compound  symmetry  system  method  result
C₁₅H₁₇Br₂FeN₂O₃  P-1, triclinic  -  r2SCAN+rVV10  mean Bader charge on nitrogen atoms -1.25 e; mean Bader charge on hydrogen atoms 0.07 e; mean Bader charge on iron atoms 1.83 e; mean Bader charge on carbon atoms 0.22 e; mean Bader charge on oxygen atoms -1.20 e; mean Bader charge on bromine atoms -0.11 e
Mg₂Na₂N  R-3m, rhombohedral  -  r2SCAN meta-GGA  bulk modulus 30 GPa
K3AgF6  P21/c  -  r2SCAN meta-GGA  avg. spin mag. moment per Ag (own + induced) 2 μB
orthorhombic Sb₂Se₃ (100)/orthorhombic PbZrO₃ (100) stack  -  -  r2SCAN+rVV10 with HSE06 band edges  VBO (Sb₂Se₃ − PbZrO₃) 0.68 eV; CBO (Sb₂Se₃ − PbZrO₃) -1.52 eV
TcCeSi  Pnma, orthorhombic  -  r2SCAN meta-GGA  lightness in the CIE L*a*b* color space 79; colour parameter a* 0.00; CIE b* 2; C*_ab 2
Pd₉VMg₂  P4/mmm, tetragonal  -  r2SCAN meta-GGA  maximum integrated spin magnetization within an atomic sphere 1.58 μB
BaMoO₆Se  P2₁/c, monoclinic  interstitial O (Oᵢ), at the allowed chemical potentials that minimize its formation energy  r2SCAN with HSE06 band edges  formation energy (E_F = E_g/2) 2.47 eV
MnBaCO₃F₂  P6₃/m, hexagonal  neutral Mn vacancy defect (Vac_{Mn}), supercell of 48 atoms  GAM  total magnetic moment per cell 23 μB; largest local magnetic moment (spin contribution) 4.462 μB